{"compound": "Ti0.54Hf0.37Zr0.09Ox glass", "method": "r2SCAN with HSE06's shift", "remark": "a learned potential made the glass", "calculated Tauc-plot optical bandgap [eV]": 4.118, "n (λ = 633 nm)": 2.281}
{"compound": "Al0.65Ge0.22P0.08Si0.05O1.72 glass", "method": "r2SCAN with HSE06's shift", "remark": "a learned potential made the glass", "calculated Tauc-plot optical bandgap [eV]": 5.475, "n (λ = 633 nm)": 1.666}